Computed values

DFT-LDA predicts that Nb2MoRu (Fm-3m) has a volume of the unit cell (Z = 4) of 247.3 Å³ and a volume per atom of 15.46 Å³.
r²SCAN gives Eu3PaO6 (R-3) a volume of the unit cell (hexagonal axes) of 1021 Å³ and a number of formula units Z of 6.
MS-PBEl gives ZrSn6 (Fm-3m) a volume of the unit cell (28 atoms) of 743.8 Å³ and a volume per atom of 26.56 Å³.
r²SCAN gives CuSeF (P2/m) a volume of the unit cell (6 atoms) of 92.82 Å³.
r²SCAN predicts that EuPtTiTe5 (Cm) has a volume of the unit cell (160 atoms) of 5123 Å³ and a volume per atom of 32.02 Å³.
r²SCAN+rVV10 predicts that CsNb6Sb6 (R-3m) has a volume of the unit cell (hexagonal axes, 39 atoms) of 1029 Å³.
GGA-PBEsol predicts that K3NbO2S2 (Fmm2) has a volume of the unit cell of 847.2 Å³, a number of formula units Z of 4 and a volume per atom of 26.47 Å³.
GGA-PBEsol gives ZrTaNbRu3 (P4mm) a volume of the unit cell (6 atoms) of 95.88 Å³.
r²SCAN predicts that Hf2PdAu3 (P4mm) has a volume of the unit cell (Z = 1) of 107.5 Å³.
GGA-PBEsol gives InAlAsSb (R3m) a volume of the unit cell (hexagonal axes) of 342.5 Å³, a number of formula units Z of 3 and a volume per atom of 28.54 Å³.
r²SCAN predicts that MoFePt2 (P4/mmm) has a volume of the unit cell (4 atoms) of 58.10 Å³.
r²SCAN-L predicts that YbAu2 (Fd-3m) has a volume of the unit cell (24 atoms) of 504.3 Å³.
PET-OMat-S (machine-learned potential) gives In7NAs6 (R3m) a volume of the unit cell (hexagonal axes, 42 atoms) of 1161 Å³ and a volume per atom of 27.64 Å³.
GGA-PBEsol gives HgZnS2 (P3m1) a volume of the unit cell of 88.52 Å³, a number of formula units Z of 1 and a volume per atom of 22.13 Å³.
optB88-vdW predicts that Li3LuAs2 (P-3m1) has a volume of the unit cell (6 atoms) of 102.5 Å³ and a volume per atom of 17.08 Å³.
MACE-MPA-0+D3(BJ) (machine-learned potential) predicts that LiGeNO (Pmmn) has a volume of the unit cell (Z = 2) of 70.90 Å³ and a volume per atom of 8.862 Å³.